Computed values

Compound; Space group; Case; Functional; Remark; Result; measured
GdFe2B2 (100) surface; I4/mmm; 3.6 Å film; PBEsol+DMFT; -; electronic heat capacity coefficient γ 78.95 mJ/(mol K²); -
AgCu2SnSe4; I-42m; -; r2SCAN; -; "energy above hull 10 meV/atom; cohesive energy 3.31 eV/atom; states at Fermi level 0.58 per eV per atom; unenhanced Sommerfeld coefficient 10.96 mJ/(mol K²); density 5.82 g/cm³; formation energy with spin-orbit coupling -0.301 eV/atom"; -
CaAu5Al2; Immm; -; r2SCAN; -; "energy above hull 86 meV/atom; cohesive energy 3.79 eV/atom; states at Fermi level 0.31 per eV per atom; unenhanced Sommerfeld coefficient 5.84 mJ/(mol K²); density 11.4 g/cm³; formation energy with spin-orbit coupling -0.498 eV/atom"; -
CrTaC2 (110) surface; P4/mmm; 4.3 Å film; PBEsol+DMFT; -; electronic heat capacity coefficient γ 9.216 mJ/(mol K²); -
NdOs2; P63/mmc; -; r2SCAN; 4f levels left out; "energy above hull 0.0 meV/atom; states at Fermi level 0.98 per eV per atom; unenhanced Sommerfeld coefficient 6.90 mJ/(mol K²); density 15.51 g/cm³; formation energy with spin-orbit coupling -0.176 eV/atom"; -
Zr2RuIr3Si4; P-4m2; -; r2SCAN; -; "energy above hull 40 meV/atom; cohesive energy 6.73 eV/atom; states at Fermi level 0.40 per eV per atom; unenhanced Sommerfeld coefficient 9.5 mJ/(mol K²); density 10.27 g/cm³; formation energy with spin-orbit coupling -0.951 eV/atom"; -
alpha-quartz germania (GeO2); P3_221; -; PET-OMAD-S (machine-learned potential); -; "lowest optical phonon at the zone centre (negative if imaginary) 114.7 cm⁻¹; mean linear thermal expansion coefficient at 300 K 9.544 10⁻⁶/K; thermal expansion coefficient across the c axis at 300 K 11.95 10⁻⁶/K; thermal expansion coefficient along the c axis at 300 K 4.732 10⁻⁶/K; mean Grüneisen parameter at 300 K 0.455; heat capacity at constant pressure at 300 K 53.76 J/(mol K)"; "heat capacity 52.1 J/(mol K) (hexagonal); GeO2 (amorphous): Grüneisen parameter 0.2 (293 K); GeO2 (amorphous, fused GeO2): linear thermal expansion coefficient 7.6 10⁻⁶/K; GeO2 (phase not stated): linear thermal expansion coefficient 2 10⁻⁶/K (along c, 300 K); GeO2 (tetragonal, P42/mnm): linear thermal expansion coefficient 7.01 10⁻⁶/K (in the basal plane, 300 K)"
Al2WO6; P-31m; -; r2SCAN; -; "isochoric heat capacity (50 K) 7.2 J/(mol K); isochoric heat capacity (100 K) 35.1 J/(mol K); isochoric heat capacity (200 K) 104.4 J/(mol K); isochoric heat capacity (298 K) 150.3 J/(mol K); isochoric heat capacity (600 K) 200.7 J/(mol K); isochoric heat capacity (1000 K) 215.1 J/(mol K)"; -
SrFe2AsN; Cmcm; -; r2SCAN; -; "energy above hull 37 meV/atom; cohesive energy 4.37 eV/atom; states at Fermi level 0.11 per eV per atom; unenhanced Sommerfeld coefficient 1.30 mJ/(mol K²); density 6.15 g/cm³"; -
Ag15AuIn4; P4/mmm; -; r2SCAN; -; "energy above hull 27 meV/atom; cohesive energy 2.85 eV/atom; states at Fermi level 0.29 per eV per atom; unenhanced Sommerfeld coefficient 13.8 mJ/(mol K²); density 10.4 g/cm³; formation energy with spin-orbit coupling -0.046 eV/atom"; -
La2Ni2Zn; C2/m; -; PBEsol+DMFT; -; electronic heat capacity coefficient γ 8.910 mJ/(mol K²); -
Ba3Ge2Bi; Pmc2_1; -; r2SCAN; -; "energy above hull 66 meV/atom; cohesive energy 3.52 eV/atom; states at Fermi level 0.46 per eV per atom; unenhanced Sommerfeld coefficient 6.54 mJ/(mol K²); density 5.62 g/cm³; formation energy with spin-orbit coupling -0.829 eV/atom"; -
AgAlGeO4; I-4; -; r2SCAN; -; "vibrational entropy (50 K) 18.9 J/(mol K); vibrational entropy (100 K) 50.4 J/(mol K); vibrational entropy (200 K) 106.4 J/(mol K); vibrational entropy (298 K) 151.9 J/(mol K); vibrational entropy (600 K) 252.7 J/(mol K); vibrational entropy (1000 K) 336.0 J/(mol K)"; -
CoAgCu6; P2/m; -; PBEsol+DMFT; -; electronic heat capacity coefficient γ 45.336 mJ/(mol K²); -
KCoTaSe3; P2_1/m; -; r2SCAN; -; "energy above hull 24 meV/atom; cohesive energy 4.44 eV/atom; states at Fermi level 0.14 per eV per atom; unenhanced Sommerfeld coefficient 1.92 mJ/(mol K²); density 6.20 g/cm³; formation energy with spin-orbit coupling -0.922 eV/atom"; -
DyNi2O6; P-31m; -; PBEsol+DMFT; -; electronic heat capacity coefficient γ 29.844 mJ/(mol K²); -
TiNb2Sb; P4_2/mmc; -; PBEsol+DMFT; -; electronic heat capacity coefficient γ 12.200 mJ/(mol K²); -
K3NaW2O8; C2/c; -; r2SCAN; -; "vibrational entropy (50 K) 62 J/(mol K); vibrational entropy (100 K) 157 J/(mol K); vibrational entropy (200 K) 304 J/(mol K); vibrational entropy (298 K) 409 J/(mol K); vibrational entropy (600 K) 622 J/(mol K); vibrational entropy (1000 K) 791 J/(mol K)"; -
Bi2ZnRhO6; R3; -; r2SCAN; -; "energy above hull 69 meV/atom; cohesive energy 4.05 eV/atom; states at Fermi level 0.23 per eV per atom; unenhanced Sommerfeld coefficient 5.5 mJ/(mol K²); density 9.00 g/cm³; formation energy with spin-orbit coupling -1.107 eV/atom"; -
NiBiSe; -; slab model of the (001) surface, about 9 Å thick, with In for the outermost Bi; PBEsol+DMFT; -; electronic heat capacity coefficient γ 7.965 mJ/(mol K²); -
Ag2HgAuF8; P-1; -; r2SCAN; -; "energy above hull 59 meV/atom; cohesive energy 2.71 eV/atom; states at Fermi level 0.40 per eV per atom; unenhanced Sommerfeld coefficient 11.3 mJ/(mol K²); density 7.21 g/cm³; formation energy with spin-orbit coupling -1.330 eV/atom"; -
hcp rhenium (Re); P6_3/mmc; -; r2SCAN; -; "energy above hull 0.0 meV/atom; cohesive energy 7.54 eV/atom; states at Fermi level 0.71 per eV per atom; unenhanced Sommerfeld coefficient 1.68 mJ/(mol K²); density 21.04 g/cm³"; cohesive energy 8.03 eV per atom (hexagonal), Sommerfeld coefficient 2.4 mJ/(mol K²), density 21 g/cm³ (hexagonal, 293.15 K)
La3Ir2Pd2Si4; Immm; -; r2SCAN; -; "energy above hull 0.0 meV/atom; cohesive energy 5.88 eV/atom; states at Fermi level 0.61 per eV per atom; unenhanced Sommerfeld coefficient 15.7 mJ/(mol K²); density 8.52 g/cm³; formation energy with spin-orbit coupling -1.067 eV/atom"; -
RhAsTe; Pmn2_1; -; PBEsol; -; "lowest optical phonon at the zone centre (negative if imaginary) 102.5 cm⁻¹; mean linear thermal expansion coefficient at 300 K 7.466 10⁻⁶/K; mean Grüneisen parameter at 300 K 1.510; heat capacity at constant pressure at 300 K 71.19 J/(mol K); entropy at 298.15 K 94.26 J/(mol K)"; -